First-principles data

Compound & Symmetry & Method & Bulk modulus [GPa] \\
\hline
C10H6Br6HgN2 & C2/m & r²SCAN+rVV10 & 14 \\
PdCo$_2$S$_4$ & #227 & r²SCAN & 129 \\
Rh$_2$FeNb$_3$ & #123 & PET-OMat-S (machine-learned potential) & 205 \\
TiAg$_2$Te$_3$O$_{12}$ & #12 & r²SCAN & 133 \\
SrH$_4$S$_3$O$_{12}$ & #2 & r²SCAN+rVV10 & 24 \\
NiZn$_2$Mg$_5$Te$_8$ & #44 & r²SCAN & 41 \\
BiY$_3$O$_6$ & #148 & r²SCAN & 141 \\
La$_3$As$_2$P & #164 & MACE-MPA-0 (machine-learned potential) & 64 \\
SnPdSe$_3$ & #12 & rVV10 & 31 \\
CaSn2 & P-3m1 & PET-OMat-S (machine-learned potential) & 42 \\
Ga$_2$Fe$_2$ScC & #123 & r²SCAN & 129 \\
PtMoSi & #62 & r²SCAN & 248 \\
AuSrSbTe$_3$ & #11 & GGA-PBEsol & 36 \\
SnAl$_7$Pt$_4$ & #215 & PET-OMAD-S (machine-learned potential) & 125 \\
Ag$_5$NiMg$_6$ & #71 & r²SCAN & 74 \\
Hg2Zn3SeS3Te & Pm & PET-OMAD-S (machine-learned potential) & 58 \\
Li$_4$TiO$_4$ (lithium orthotitanate) & #63 & r²SCAN & 86 \\
Y4AuSe3 & Cmmm & r²SCAN & 73 \\
CoFeMn$_2$ & #216 & r²SCAN & 122 \\
MoPd7 & I4/mmm & r²SCAN & 199 \\
C20H16Cl4Cu4P4 & P-1 & HSE06+D3(BJ) & 12 \\
TiZr$_5$N$_6$ & #12 & r²SCAN & 263 \\
NbYCa$_2$O$_6$ & #14 & r²SCAN & 151 \\
Bi$_2$CoSc$_6$ & #189 & r²SCAN & 72 \\
GaFe$_6$Si & #123 & r²SCAN & 173 \\
Ta$_{16}$Ca$_7$TeO$_{48}$ & #8 & r²SCAN & 154 \\
Sn$_3$Zr$_5$ & #193 & r²SCAN+rVV10 & 114 \\
La3Pd4Al4 & Immm & r²SCAN & 93 \\
RhFeMn$_6$ & #123 & r²SCAN & 118 \\
hexagonal Hf$_{4}$AlSnC$_{2}$ & P-6m2, #187 & r²SCAN & 147 \\
AlCu$_5$Ru & #160 & PET-OMAD-S (machine-learned potential) & 162 \\
Ir$_2$La$_2$Te & #194 & r²SCAN+rVV10 & 96 \\